{"formula": "Ga4 Sc4 Y3", "sg": "Immm", "xc": "r2SCAN meta-GGA", "conventional cell volume [Å³]": 513.7, "number of formula units Z": 2}
{"formula": "Pd1 S32 Ti15", "sg": "R3m", "xc": "r2SCAN meta-GGA", "cell volume V (hexagonal axes, 144 atoms) [Å³]": 2840}
{"formula": "Rb2Ag2HfO4", "sg": "C222", "xc": "r2SCAN meta-GGA", "conventional cell volume (18 atoms) [Å³]": 380.3}
{"formula": "ordered Ga₀.₅Al₀.₅N", "sg": "P3m1", "xc": "DFT (PBEsol)", "conventional cell volume [Å³]": 43.77, "number of atoms in the cell": 4}